{"formula": "Zr6AuBi2", "sg": "P-62m", "xc": "DFT (r2SCAN)", "cell volume per atom [Å³/atom]": 23.1}